Computed values

Q: What does r2SCAN+rVV10 with HSE06 band edges give for hexagonal GaS(0001)/hexagonal MoSe2(0001)?
A: The valence band step from MoSe2 to GaS is -0.757 eV and the conduction band step from MoSe2 to GaS is 0.119 eV.

Task: estimate the r2SCAN+rVV10 with HSE06 band edges result for cubic ZnSe(110)/tetragonal AlGaAs2(100) [zincblende (110)], lattice match 3 (remark: this method missed its lab check).
Answer: valence band step from AlGaAs2 to ZnSe -0.78 eV and conduction band step from AlGaAs2 to ZnSe -0.19 eV